Simulation summary

With rVV10, we obtain for a freestanding sheet of rhombohedral InNbO₃ (R3̄) (number of layers: 1) a cleavage energy of 0.35 J/m2.
With HSE06+D3, we obtain for a freestanding sheet of rhombohedral Te₂As₂Se (R3̄m) (number of layers: 1) a cleavage energy of 0.26 J/m2.
Calculations on a freestanding sheet of monoclinic PdTeO₃ (P2₁/m) (number of layers: 1) with r²SCAN+rVV10 yield a cleavage energy of 0.75 J/m2.
Calculations on a freestanding sheet of rhombohedral ordered InTe₀.₅S₀.₅ (R3m) (3-layer) with rVV10 yield a cleavage energy of 0.36 J/m2.
With LDA, we obtain for a sheet of SnGeSTe (Pm) (2 layers) a cleavage energy of 0.62 J/m2.
With HSE06+D3, we obtain for a freestanding sheet of monoclinic As₂O₃ (C2) (number of layers: 1) a cleavage energy of 0.14 J/m2.
With HSE06+D3, we obtain for a freestanding sheet of monoclinic ordered In₀.₂₅Ga₀.₇₅Te₀.₅Se₀.₅ (Cm) (number of layers: 1) a cleavage energy of 0.18 J/m2.
With HSE06+D3, we obtain for a freestanding sheet of orthorhombic VOF₃ (Cmc2₁) (number of layers: 1) a cleavage energy of 0.20 J/m2.
Calculations on a freestanding sheet of trigonal TiP₂O₆F₂ (P3̄) (2-layer) with SevenNet-l3i5+D3(BJ) (machine-learned potential) yield a cleavage energy of 0.28 J/m2.
Calculations on a freestanding sheet of monoclinic TaMoSe₃Te (Cm) (2-layer) with r²SCAN+rVV10 yield a cleavage energy of 0.36 J/m2.
Calculations on a freestanding sheet of monoclinic CoCrS₂Br₂ (P2₁/m) (number of layers: 1) with r²SCAN+rVV10 (remark: doubtful) yield a cleavage energy of 0.28 J/m2.
With rVV10, we obtain for a freestanding sheet of monoclinic Ta₃WSe₈ (Cm) (number of layers: 1) a cleavage energy of 0.47 J/m2.
Calculations on a sheet of Hf2PSe2 (R-3m) (3 layers) with r²SCAN+D3(BJ) yield a cleavage energy of 0.44 J/m2.
Calculations on a freestanding sheet of tetragonal Nb₃Se₂ (I4/mmm) (3-layer) with r²SCAN+D3(BJ) (remark: doubtful) yield a cleavage energy of 0.65 J/m2.
With r²SCAN+rVV10, we obtain for a sheet of Pb2CdO2I2 (C2/m) (1 layer) a cleavage energy of 0.35 J/m2.
With r²SCAN+D4, we obtain for a freestanding sheet of monoclinic ordered AgBr₀.₅Cl₁.₅ (Pm) (3-layer) a cleavage energy of 0.24 J/m2.
With vdW-DF-C09, we obtain for a freestanding sheet of hexagonal CaC₁₂ (P6/mmm) (2-layer) a cleavage energy of 0.74 J/m2.
Calculations on a freestanding sheet of berndtite (SnS₂) (P3̄m1) (number of layers: 1) with r²SCAN+D3(BJ) yield a cleavage energy of 0.28 J/m2.
Calculations on a sheet of CaFAt (P4/nmm) (2 layers) with PET-MAD-S 1.6+D3(BJ) (machine-learned potential) yield a cleavage energy of 0.23 J/m2.
Calculations on a freestanding sheet of monoclinic ZrSnS₂Se₂ (C2/m) (number of layers: 1) with LDA yield a cleavage energy of 0.25 J/m2.
With LDA, we obtain for a sheet of TaTe2 (P-6m2) (1 layer) a cleavage energy of 0.48 J/m2.
Calculations on a freestanding sheet of monoclinic ordered W₀.₅Mo₀.₅S₁.₅Se₀.₅ (Cm) (5-layer) with r²SCAN+D3(BJ) yield a cleavage energy of 0.50 J/m2.
With r²SCAN+D3(BJ), we obtain for a freestanding sheet of triclinic SbP (P1̄) (4-layer) (remark: doubtful) a cleavage energy of 0.39 J/m2.
Calculations on a freestanding sheet of monoclinic As₂S₂Se (P2₁/c) (2-layer) with HSE06+D3 yield a cleavage energy of 0.22 J/m2.
With rVV10, we obtain for a freestanding sheet of rhombohedral LaH₂Cl (R3̄m) (number of layers: 1) a cleavage energy of 0.26 J/m2.
With r²SCAN+rVV10, we obtain for a sheet of Ta2NiS4 (P-3m1) (2 layers) (remark: doubtful) a cleavage energy of 0.43 J/m2.
Calculations on a freestanding sheet of trigonal SnO₂ (P3̄m1) (number of layers: 1) with optB88-vdW yield a cleavage energy of 0.50 J/m2.
Calculations on a sheet of ZrNbSe4 (P2/m) (2 layers) with rVV10 yield a cleavage energy of 0.48 J/m2.
With r²SCAN+D3(BJ), we obtain for a freestanding sheet of monoclinic ordered ZrSe₁.₅Te₀.₅ (Cc) (2-layer) a cleavage energy of 0.32 J/m2.
Calculations on a freestanding sheet of monoclinic AsSeCl (P2₁/m) (2-layer) with PBEsol+D3(BJ) yield a cleavage energy of 0.44 J/m2.
With r²SCAN+D3(BJ)-ATM, we obtain for a freestanding sheet of rhombohedral ZrSe₂ (R3̄m) (number of layers: 1) a cleavage energy of 0.25 J/m2.
With r²SCAN+rVV10, we obtain for a freestanding sheet of trigonal Fe₂Ga₂S₅ (P3̄m1) (number of layers: 1) (remark: not the ground state) a cleavage energy of 0.27 J/m2.